First-principles data

Q: What does DFT-r2SCAN give for N10Zr9 in R-3m?
A: The cell volume (hexagonal axes) is 685.7 Å³ and the number of atoms in the cell is 57.